Li₂BiNbO₆ [#146]
functional: GGA-PBE
unit-cell volume (hexagonal axes, Z = 3): 346.6 Å³

NaCuH2O2 [C2]
functional: GGA-PBEsol
unit-cell volume (12 atoms): 129.8 Å³

CsHoS₂ [#194]
functional: r²SCAN+rVV10
unit-cell volume (Z = 2): 225.0 Å³

Zr₃N₂Se₂Br₂ [#12]
functional: r²SCAN+rVV10
unit-cell volume: 431.3 Å³
number of formula units Z: 2

Na2SrBe2F8 [R-3m]
functional: PET-MAD-S 1.6 (machine-learned potential)
unit-cell volume (hexagonal axes, Z = 3): 444.0 Å³
volume per atom: 11.38 Å³

IrRh₃Cu₃ [#176]
functional: GGA-PBEsol
unit-cell volume: 179.4 Å³
number of formula units Z: 2
volume per atom: 12.81 Å³

trititanium aluminide [#139]
functional: r²SCAN
unit-cell volume (8 atoms): 134.4 Å³
volume per atom: 16.80 Å³

Au [Fm-3m]
functional: GGA-PBE
unit-cell volume (4 atoms): 72.72 Å³

LiVF6 [C2/m]
functional: GGA-PBEsol
remark: doubtful: two programs disagree under PBEsol
unit-cell volume (Z = 2): 215.6 Å³
volume per atom: 13.48 Å³

NaBa₂La₂AsS₄ [#12]
functional: r²SCAN
unit-cell volume: 596.2 Å³
number of atoms in the cell: 20

Ga₂Ge₃Bi₅ [#139]
functional: r²SCAN+rVV10
unit-cell volume (Z = 2): 517.2 Å³

Sr₂Cu₄Sn₃Ge [#115]
functional: r²SCAN
unit-cell volume: 212.5 Å³
number of atoms in the cell: 10
volume per atom: 21.25 Å³

GdHICl [P-3m1]
functional: r²SCAN+rVV10
unit-cell volume (Z = 2): 187.4 Å³

CaMg₂Se₃ [#71]
functional: PET-OMAD-S (machine-learned potential)
unit-cell volume: 262.9 Å³
number of formula units Z: 2

Mo₄Ru₃Co [#139]
functional: r²SCAN
unit-cell volume (Z = 2): 226.6 Å³
volume per atom: 14.16 Å³

K₄HgAs₂ [#166]
functional: GGA-PBE
unit-cell volume (hexagonal axes): 824.9 Å³
number of atoms in the cell: 21